DFT results

The (001) surface of Sr3Ca3Au4 in Amm2 (ending in Sr2Au2 over Au and, on the other side, ending in Au over Sr) was studied in r²SCAN, where its mean surface energy equals 0.66 J/m² and its mean tensile surface stress averaged over directions equals 0.4 N/m.
Within r²SCAN+rVV10, the (101) surface of CoPtTe4 in P2/m (ending in Te over Pt and, on the other side, ending in Te over Co) is found to have a mean surface energy of 0.65 J/m² and a mean tensile surface stress averaged over directions of 0.8 N/m.
an orthorhombic Tm-123(001) slab (Cu-terminated, with 2 O beneath and, on the other side, Ba-terminated, with O beneath) was studied in r²SCAN, where its mean surface energy equals 0.74 J/m² and its mean tensile surface stress averaged over directions equals 1.6 N/m.
Within r²SCAN+rVV10, the (010) surface plane of HgCdSe$_{2}$ in Pmn2$_{1}$ (terminated by HgSe over HgSe and, on the other side, terminated by CdSe over CdSe) is found to have a mean surface energy of 0.34 J/m² and a mean tensile surface stress averaged over directions of 0.3 N/m.